{"compound": "Y2MoRu3", "space_group": "R-3m", "system": "99Ru Mössbauer spectrum", "method": "r²SCAN", "Ru Mössbauer isomer shift with respect to ruthenium metal [mm/s]": 0.10, "electric quadrupole interaction parameter eQV_zz for ruthenium [mm/s]": 0.40, "principal component of the electric field gradient at the ruthenium site [×10²¹ V/m²]": 5.18, "η of the EFG at Ru": 0.16}
{"compound": "Sc₂RuPdC", "space_group": "P4/mmm, tetragonal", "system": "Ru-99 Mossbauer data", "method": "r²SCAN", "Ru Mössbauer isomer shift with respect to ruthenium metal [mm/s]": -0.05, "electric quadrupole interaction parameter eQV_zz for ruthenium [mm/s]": -1.87, "principal component of the electric field gradient at the ruthenium site [×10²¹ V/m²]": -24.2, "η of the EFG at Ru": 0.00}
{"compound": "La₃AcRu", "space_group": "C2/m, monoclinic", "system": "Ru-99 Mossbauer data", "method": "r²SCAN", "Ru Mössbauer isomer shift with respect to ruthenium metal [mm/s]": 0.17, "electric quadrupole interaction parameter eQV_zz for ruthenium [mm/s]": -1.58, "principal component of the electric field gradient at the ruthenium site [×10²¹ V/m²]": -20.4, "η of the EFG at Ru": 0.24}